Rh4Ir (P-3m1) | DFT-r2SCAN | E_form: 0.01 eV per atom
Mg2MoO4Cl2 (Amm2) | DFT-PBE | volumetric mass density: 1.61 g cm⁻³ | formation energy with respect to competing phases: 26 meV per atom | cohesive energy (E_coh): 4.90 eV per atom
Mg2Ni5CuB (I4mm) | DFT-r2SCAN | volumetric mass density: 6.78 g cm⁻³ | formation energy with respect to competing phases: 6 meV per atom | cohesive energy (E_coh): 4.31 eV per atom | density of states at the Fermi level: 0.13 per eV per atom
Cu2InAlO4 (P-3m1) | PBEsol0 | calculated widest gap in the density of states around EF: 2.748 eV | calculated E_LUMO − E_HOMO: 2.748 eV
K2MgH4 (I4/mmm) | the Bethe-Salpeter equation (on r2SCAN's bands) | BSE binding energy of the lowest singlet exciton: 0.852 eV | E(S1) − E(T1): 376.4 meV
InGaN2 (R-3m), +1% uniaxial strain along [0001] | DFT-PBEsol | C33: 410.2 GPa | C44: 102.8 GPa | E_strained − E_unstrained: 1.167 meV per atom | uniaxial stress σ (positive in tension): 3.712 GPa | ν (Hill average): 0.294 | longitudinal sound speed in the polycrystalline material: 6.314 km/s
AlB2-type YB2 | DFT (LDA) | average DOS within approximately ±0.2 eV of the Fermi level: 0.332 states/eV per atom | mean Fermi velocity ⟨vF⟩: 5.946 10⁵ m/s
CoScTe (F-43m) | r2SCAN+rVV10 | calculated smallest valence-to-conduction band separation at the same k-point: 1.42 eV
Lu2Fe3Si (P63/mmc) | DFT-r2SCAN | E_form: -0.35 eV per atom
MgCdS2 (R3m) | PET-OMAD-S (machine-learned potential) | volume per atom: 23.6 Å^3/atom
MgZnSi2N4 (Pc) | HSE06@PBE | calculated VBM–CBM gap: 5.00 eV
Lu2OsCF2 (Immm) | r2SCAN+rVV10 | net magnetization: 0.00 μB/atom
Zn2SSe (P3m1) | DFT (LDA) | calculated VBM–CBM gap: 1.49 eV
hawleyite (CdS), (110) surface plane, 10.3 Å film | DFT-HSE06 | calculated lowest direct band-gap energy E_dir: 2.632 eV; vs observed: bulk CdS (sphalerite, F-43m): band gap = 2.42 eV (298 K)
LiTi2B2H2 (R-3m), wavelength: 633, thickness: 10 | DFT-PBEsol | lowest plasma energy Ep over electric-field directions: 2.79 eV | reflectivity R(λ = 633 nm): 48 % | localised surface plasmon Q factor (−ε1/ε2) for 633 nm light: 0.05 | color coordinate L*: 71 | colour coordinate a*: 5 | b*: 5
ScNi4P2 (P42/mnm) | DFT-PBEsol | volume per atom: 11.8 Å^3/atom
Ca3SiI2 (P-3m1) | r2SCAN+rVV10 | net magnetization: 0.04 μB/atom
MnO (Cmc21) | r2SCAN+U | calculated smallest valence-to-conduction band separation at the same k-point: 1.07 eV
FeO (P2) | r2SCAN+U | net magnetization: 0.00 μB/atom
PbSb2S4 (R-3m) | r2SCAN+rVV10 | largest principal effective mass of holes: 0.76 m_0 | energy separation to the next band at the valence band maximum: 1.02 eV | closest approach in energy of the next band to the lowest conduction band in the vicinity of the CBM: 0.72 eV | minimum energy spacing between the highest and second-highest valence bands near the band edge: 0.43 eV | mean in-plane effective mass of holes mh*: 0.75 m_0
Ru7As (P-6m2) | DFT-r2SCAN | volume per atom: 13.7 Å^3/atom
hexagonal WSi2(0001) surface, 11.0 Å film | MS2 (remark: doubtful: it includes the strain energy of another functional's geometry) | surface energy γ: 2.23 J m-2
BaSeO (Cc) | DFT-PBEsol | electron band mass: 0.51 m_0
KTaO3 (Pm-3m) | DFT-PBEsol | bulk elastic modulus: 204 GPa; vs observed: bulk modulus = 235 GPa (cubic perovskite, adiabatic)